First-principles data

Sc$_4$SbS$_3$ (P6$_3$/mmc) was studied in r2SCAN+rVV10, where its unit cell volume (16 atoms) equals 306.7 Å³.

CuCo$_2$AlO$_4$ (C2/m) was studied in DFT-PBE, where its cell volume (16 atoms) equals 164.5 Å³.

Sc$_2$MgOs (P4/mmm) was studied in DFT-r2SCAN, where its unit cell volume (Z = 1) equals 81.24 Å³.

In$_3$Ga$_3$S$_3$TeSe$_2$ (P31m) was studied in rVV10, where its unit cell volume (Z = 1) equals 329.6 Å³.

inverse perovskite Yb$_3$AlC was studied in DFT-r2SCAN (remark: doubtful: two programs disagree under PBEsol), where its unit cell volume equals 121.9 Å³, its number of formula units Z equals 1 and its volume per atom equals 24.39 Å³.

Ba$_2$NiAs$_3$ (Fmmm) was studied in r2SCAN+rVV10, where its volume of the unit cell (48 atoms) equals 1263 Å³.

scheelite-type lead(II) tungstate (I4$_1$/a) was studied in DFT-r2SCAN, where its volume of the conventional unit cell equals 361.4 Å³ and its number of formula units Z equals 4.

ScRuRhSi (F-43m) was studied in DFT-r2SCAN, where its unit-cell volume equals 224.8 Å³, its number of formula units Z equals 4 and its volume per atom equals 14.05 Å³.